Computed values

Within DFT-r2SCAN, cubic Rh7Ga (Fm-3m, No. 225) is found to have a relative area of the {100} form in the equilibrium morphology of 13 %.